compound, symmetry, system, functional, ⟨δ⟩ relative to Ir metal [mm/s]
tetragonal GaIr2BaGe, No. 129, 193Ir Mössbauer spectrum, r²SCAN, 0.21
ZrWIr6, P-6m2, 193Ir Mössbauer spectrum, r²SCAN, 0.52
hexagonal Ir12Ba2Si7, No. 174, 193Ir Mössbauer spectrum, r²SCAN, -0.52
Ti2Ir5Si, Pbam, 193Ir Mössbauer spectrum, r²SCAN, 0.30
monoclinic ZnIr2Ba3, No. 14, 193Ir Mössbauer spectrum, r²SCAN, 1.87
Mg2Ir5AlB2, P4/mbm, 193Ir Mössbauer spectrum, r²SCAN, -0.35
orthorhombic CuIr2Y3, No. 62, 193Ir Mössbauer spectrum, r²SCAN, 2.20
tetragonal Ga2Ir2NiMnTi2, No. 115, 193Ir Mössbauer spectrum, r²SCAN, 0.68
monoclinic Ir5RhHf6, No. 12, 193Ir Mössbauer spectrum, r²SCAN, 1.72
monoclinic Ir3La2Ca3O14, No. 12, 193Ir Mössbauer spectrum, r²SCAN, 0.11
tetragonal Ir4Ca2GeP3, No. 115, 193Ir Mössbauer spectrum, r²SCAN, -0.03
orthorhombic Cu2Ir3RuB3, No. 38, 193Ir Mössbauer spectrum, r²SCAN, -0.36